Within r²SCAN+rVV10, SrNi2Si (Pmmn, #59) is found to have a V/N of 18.1 Å^3/atom.
Within hybrid DFT (HSE06), Dion–Jacobson layered perovskite RbSr2Ta3O10 is found to have a calculated smallest direct gap of 3.92 eV, a calculated band-gap energy (incl. SOC) of 3.53 eV and a calculated SOC-corrected minimum direct gap of 3.84 eV.
Within r²SCAN+U, CuMgCoF6 (C2/c, #15) (at 600 K) is found to have a κph of 2.0 W/mK, a lattice thermal conductivity κl in the absence of isotopic disorder of 2.0 W/mK, a phonon thermal conductivity for a grain size of 100 nm of 1.9 W/mK, a lattice contribution to the thermal diffusivity of 0.56 mm²/s, a CV per unit volume of 3.56 MJ/(m³ K) and an anharmonic phonon line width in % of frequency (heat-capacity-weighted average) of 7.4.
Within rev-vdW-DF2, a two-dimensional structure of PbO (Pnma, #62) (1 layer) is found to have a cleaving energy of 0.28 J/m².
Within DFT (PBEsol), Sn3Ge2Si3 (P3m1, #156) (at 1.5 GPa) (remark: without LO-TO splitting) is found to have a highest phonon wavenumber at q = 0 (without LO–TO splitting) of 373 cm^-1.
Ta6Al7 (R-3m) was studied in DFT (r2SCAN), where its formation energy equals -0.31 eV atom⁻¹.
LaRhSi (P21/c) was studied in DFT (r2SCAN), where its V/N equals 21.3 Å^3/atom.
Within DFT (r2SCAN), Sc2FePd9 (P4/mmm) is found to have a Vzz(Sc) of 0.01 ×10²¹ V/m², a Vzz(Fe) of -0.54 ×10²¹ V/m² and a quadrupole asymmetry parameter for iron of 0.00.
Within r²SCAN+U, Mg14CoMnO16 (P4/mmm, #123) is found to have a Bader partial charge averaged over Mg sites of 1.74 e, a Bader partial charge averaged over Co sites of 1.32 e, a Bader partial charge averaged over Mn sites of 1.46 e and a Bader partial charge averaged over O sites of -1.70 e.
Within r²SCAN+U, Ba4CuRe2O12 (C2/m, #12) is found to have an electron occupation of the 5p subshell per barium atom of 5.9, a DOS-weighted average of E − E_VBM over occupied Ba 5p states of -10.54 eV, an electron occupation of the 3d subshell per copper atom of 9.2, a DOS-weighted average of E − E_VBM over occupied Cu 3d states of -3.32 eV, an electron occupation of the 5d subshell per rhenium atom of 3.8 and a DOS-weighted average of E − E_VBM over occupied Re 5d states of -4.93 eV.
An iron-on-zinc substitution in Zn2TeSe (R3m, #160) (site 3a at 0 0 0, in the growth that favours it most) was studied in r²SCAN+rVV10 with HSE06 band edges, where its formation energy for EF in the middle of the band gap equals 0.46 eV.
Within DFT (r2SCAN), La3Pt2 (R-3, #148) is found to have a density of electronic states at εF of 0.89 per eV per atom.